Formula  Space group  System  Functional  Workfunction [eV]
TaNiB2(201) surface  Pnma  treated as non-magnetic  r2SCAN  4.77
MgHf2N3(130) surface  Immm  -  r2SCAN  1.92
Zr6AuBi(100) surface  Pm-3  terminated by half a plane of Zr, with Zr2Au beneath  r2SCAN  3.61
Ag4Cu3  C2/m  (001) surface, 22.6 Å film  PBEsol  4.36
GaGeSb  P-3m1  (10-10) surface, ending in GeSb over GeSb  r2SCAN+rVV10  4.69
Zr5GaSn3(10-10) surface  P63/mcm  -  r2SCAN  4.34
ordered Sb2Se0.5Te2.5(100) surface  Imm2  8.7 Å thick  WC  4.18
SrAu5Ga(100) surface  I-4m2  3.6 Å thick  LDA  5.03